Calculated properties

revTPSS run on Ru₃W₄Ta in P4/mmm finished: unit-cell volume (8 atoms) = 120.2 Å³
r2SCAN run on ZrP₂ in Pnma finished: unit-cell volume (Z = 4) = 202.1 Å³
PET-MAD-S 1.6 (machine-learned potential) run on Sb₄SeTe₅ in C2/m finished: unit-cell volume (20 atoms) = 663.8 Å³
r2SCAN run on PtMgSr₂O₆ in R3̄ finished: unit-cell volume (hexagonal axes) = 369.3 Å³, number of formula units Z = 3